Crystal & Space group & Functional & Result \\
\hline
SnSbO2I & I4mm & DFT (r2SCAN) & unit cell volume (10 atoms) 211.0 Å³; volume per atom 21.10 Å³ \\
LiSrGa & P-6m2 & DFT-PBE & unit cell volume (3 atoms) 82.53 Å³; volume per atom 27.51 Å³ \\
Ba2HfSTe2Se & Immm & PET-MAD-S 1.6 (machine-learned potential) & unit cell volume (Z = 2) 455.1 Å³ \\
C18H10Se4 & P-1 & r2SCAN+D3(BJ) & unit cell volume (Z = 1) 390.7 Å³; volume per atom 12.21 Å³ \\
GaOCl & Pmmn & rVV10 & unit cell volume 98.81 Å³; number of formula units Z 2; volume per atom 16.47 Å³ \\
MoRu2Cu & P4/mmm & DFT (r2SCAN) & unit cell volume 54.63 Å³; number of atoms in the cell 4; volume per atom 13.66 Å³ \\
AgCo4NiGa2 & R-3m & DFT (r2SCAN) & unit cell volume (hexagonal axes, Z = 3) 292.3 Å³ \\
3R-ZrCl2 & R3m & DFT (r2SCAN) & unit cell volume (hexagonal axes, 9 atoms) 203.0 Å³ \\